DFT-r2SCAN predicts that Sc3S2 (R-3m) has a saturation magnetic polarisation J_s of 0.10 T and a Fermi-level spin polarization of -41 %. r²SCAN+rVV10 predicts that AlBa2Pt2 (R-3m) has a saturation magnetic polarisation J_s of 0.051 T and a Fermi-level spin polarization of 12 %. DFT-r2SCAN predicts that CuFePd2 (I4/mmm) has a saturation magnetic polarisation J_s of 0.85 T and a Fermi-level spin polarization of -46 %. DFT-r2SCAN predicts that FeGaMnZn (I-4m2) has a saturation magnetic polarisation J_s of 1.20 T and a Fermi-level spin polarization of -28 %. r²SCAN+rVV10 predicts that CdCs2S8U3 (R3m) has a saturation magnetic polarisation J_s of 0.15 T. r²SCAN+U predicts that CeCl6LiSn (P-31c) has a saturation magnetic polarisation J_s of 0.047 T. DFT-r2SCAN gives Heusler AlMnPd2 (Fm-3m) a saturation magnetic polarisation J_s of 0.88 T and a Fermi-level spin polarization of -19 %. DFT-r2SCAN gives Zr2Rh3Pd3 (Pmmm) a saturation magnetic polarisation J_s of 0.097 T and a Fermi-level spin polarization of -9 %.